DFT results

r²SCAN gives UFeAl2 (space group Cmcm) a fraction of the positive contribution to thermal expansion canceled by modes with negative Grüneisen parameters at room temperature (r2SCAN) of 0.00 % and a direction-averaged CLTE at room temperature (full QHA with r2SCAN) of 11.5 ×10⁻⁶ K⁻¹.
r²SCAN predicts that RbNaMgCl4 (space group Pnma) has a fraction of the positive contribution to thermal expansion canceled by modes with negative Grüneisen parameters at room temperature (r2SCAN) of 3 %.
r²SCAN gives Si2C5 (space group Pna2_1) a fraction of the positive contribution to thermal expansion canceled by modes with negative Grüneisen parameters at room temperature (r2SCAN) of 5 %, a minimum eigenvalue of the thermal expansion tensor at room temperature calculated with r2SCAN of 5.2 ×10⁻⁶ K⁻¹ and a maximum coefficient of linear thermal expansion in any direction at room temperature (r2SCAN) of 17.9 ×10⁻⁶ K⁻¹.